| crystal | symmetry | theory | remark | magnetic moment [μB/formula unit] |
|---|---|---|---|---|
| BiIn7Sb2Te6 | P1 | DFT-HSE06 | - | 0.00 |
| Mn$_{2}$CrSe$_{4}$ | No. 111 | rev-vdW-DF2+SOC | doubtful: the run may have ended in a false, metastable or unconverged electronic or spin state; another spin order may be lower | 7.12 |
| Ca$_{4}$SiP$_{4}$ | No. 218 | DFT-r2SCAN | - | 0.00 |
| Cd$_{6}$Ga$_{7}$Nb$_{3}$O$_{24}$ | No. 167 | DFT-r2SCAN | - | 0.00 |